Simulation summary

[HSE12s] Fe5AlSi4 (space group P4/mmm), (110) surface, 7.8 Å film (remark: doubtful: it includes the strain energy of another functional's geometry): E_surf = 2.61 J/m²
[DFT-r2SCAN] CaPa₂CO₄(101̄1) surface (space group R3̄m, rhombohedral): E_surf = 0.85 J/m²
[DFT-r2SCAN] AlSn7O16 (space group Immm), (100) surface: E_surf = 1.06 J/m²
[DFT-r2SCAN] YRh2Sn (space group I4/mmm), (100) surface, 8.9 Å film: E_surf = 1.21 J/m²